Calculations on SrCaHfTiO6 (space group F-43m, No. 216) with r2SCAN yield a distance to the convex hull of 79 meV/atom, a cohesive energy of 6.67 eV/atom, a D_calc of 5.89 g/cm³ and an E_form (SOC) of -3.474 eV/atom.
Calculations on C22H34I6N2Pd2 (space group P-1, No. 2) with r2SCAN+rVV10 yield a distance to the convex hull of 103 meV/atom, a cohesive energy of 4.32 eV/atom, a D_calc of 2.81 g/cm³ and an E_form (SOC) of -0.137 eV/atom.
Calculations on FeRuSi2 (space group P21) (double counting: fixed, bands: pbesol, kelvin: 600) with PBEsol+DMFT at 600 K with a fixed double counting yield a relative DMFT spectral weight of the magnetic ions at the poorer gap edge (taken as 0 for no gap or a gap set by a wide band) of 0.00 %.
With r2SCAN, we obtain for LiAgAsCl6 (space group C2, No. 5) a lowest optical-branch frequency at the BZ center (negative for an imaginary mode) of 46.22 1/cm.
Calculations on γ-K5YbMo4O16 with r2SCAN yield a ΔEf of -2.40 eV/atom.
Calculations on CeSCl (space group Pbca, No. 61) with r2SCAN+rVV10 yield a distance to the convex hull of 16 meV/atom, a cohesive energy of 5.46 eV/atom and a D_calc of 4.29 g/cm³. In experiments on CeSCl (Pbca), the density is 4.33 g/cm³ (orthorhombic, α-CeSI type, X-ray density, X-ray powder diffraction).
Calculations on C6H6O6U (space group Pnnm, No. 58) with r2SCAN+rVV10 yield a ΔEf of -0.98 eV/atom.
With r2SCAN, we obtain for KSmP2S6 (space group P21, No. 4) (at 300 kelvin) a phonon frequency below which 50% of the heat is carried of 31 1/cm and a phonon frequency below which 90% of the heat is carried of 59 1/cm.